Calculated properties

Q: What does GGA-PBEsol give for ThOsH6 [R-3m, no. 166]?
A: The unit cell volume (hexagonal axes, 24 atoms) is 199.4 Å³.

Task: estimate the r²SCAN result for SrPdGa4 [Pmma, no. 51].
Answer: unit cell volume (12 atoms) 241.4 Å³

Q: What does MACE-MPA-0 (machine-learned potential) give for Pb3SnO [Pm-3m]?
A: The unit cell volume (Z = 1) is 130.4 Å³.

Q: What does GGA-PBEsol give for In3GaP3As [Pm]?
A: The unit cell volume is 197.0 Å³ and the number of atoms in the cell is 8.

Q: What does PET-OMAD-S+D3(BJ) (machine-learned potential) give for rhombohedral barium titanate?
A: The unit cell volume (hexagonal axes, Z = 3) is 186.2 Å³.

Q: What does GGA-PBE give for NbWO5 [Amm2, no. 38]?
A: The unit cell volume (Z = 2) is 193.2 Å³ and the volume per atom is 13.80 Å³.

Task: estimate the BEEF-vdW result for In4AsSb3 [P3m1, no. 156].
Answer: unit cell volume 285.1 Å³ and number of formula units Z 1

Q: What does r²SCAN give for Ba3Tb8CdPd4O20 [P4/n, no. 85]?
A: The unit cell volume (Z = 2) is 1002 Å³.

Task: estimate the vdW-DF-C09 result for γ-nitrogen.
Answer: unit cell volume 71.35 Å³ and number of atoms in the cell 4

Task: estimate the HSE result for TaRhZn2 [P4mm, no. 99].
Answer: unit cell volume (4 atoms) 60.09 Å³

Task: estimate the rev-vdW-DF2 result for GaAlN2 [Pna2_1, no. 33].
Answer: unit cell volume 177.4 Å³, number of formula units Z 4 and volume per atom 11.09 Å³

Task: estimate the PET-MAD-S 1.6+D3(BJ) (machine-learned potential) result for Au2BrI [P-42_1m, no. 113].
Answer: unit cell volume 235.4 Å³ and number of formula units Z 2

Q: What does GGA-PBEsol give for Mo(N3)3 [Pm-3m, no. 221]?
A: The unit cell volume (10 atoms) is 257.0 Å³ and the volume per atom is 25.70 Å³.

Q: What does GGA-PBEsol give for AlIn3P2As2 [Pm]?
A: The unit cell volume (8 atoms) is 202.4 Å³.

Q: What does r²SCAN give for B8O [Cm]?
A: The unit cell volume is 398.0 Å³ and the number of formula units Z is 6.

Q: What does PET-OMat-S (machine-learned potential) give for Pd5Au2Sb [I4/mmm, no. 139]?
A: The unit cell volume is 265.0 Å³ and the number of atoms in the cell is 16.

Q: What does r²SCAN give for Na2Ca2NCl3 [P-3m1, no. 164]?
A: The unit cell volume is 160.9 Å³ and the number of formula units Z is 1.

Task: estimate the r2SCAN+rVV10 result for KSrCa3Co8GaGe7 [I4mm, no. 107].
Answer: unit cell volume (Z = 2) 780.8 Å³ and volume per atom 18.59 Å³

Q: What does GGA-PBEsol give for Sn3Si [P1, no. 1]?
A: The unit cell volume (8 atoms) is 217.3 Å³.

Task: estimate the r²SCAN result for calcium carbide (CaC2) [Pa-3, no. 205].
Answer: unit cell volume (Z = 4) 198.1 Å³

Q: What does r²SCAN give for CdZnTe2 [I-42d, no. 122]?
A: The unit cell volume is 507.2 Å³ and the number of formula units Z is 4.

Q: What does PBE+D3 give for erbium (Er) [P6_3/mmc, no. 194]?
A: The unit cell volume (2 atoms) is 59.30 Å³ and the volume per atom is 29.65 Å³.

Q: What does PET-OMat-S (machine-learned potential) give for In2GaScN4 [Cm, no. 8]?
A: The unit cell volume is 233.7 Å³ and the number of formula units Z is 2.

Task: estimate the rVV10 result for C10F8 [P2_1/c, no. 14].
Answer: unit cell volume (Z = 2) 431.6 Å³ and volume per atom 11.99 Å³